DFT results

Compound; Space group; System; Functional; Remark; Result
Y3ScO6; Cmc21; Zr at the Y position (Zr_Y), 8b site (0.2, 0.39, 0.05); r2SCAN with HSE06 band edges; -; "number of unpaired electrons in the +1 charge state 0.00; number of unpaired electrons in the 0 charge state 1; number of unpaired electrons in the -1 charge state 0.00"
Cu2Ga2SeS3; C2; S vacancy defect (v_S), on the 4c site with fractional coordinates (0.25, 0.24, 0.25); r2SCAN with HSE06 band edges; further charges may be stable; "number of unpaired electrons in the 0 charge state 0.00; number of unpaired electrons in the -1 charge state 1; number of unpaired electrons in the -2 charge state 0.00"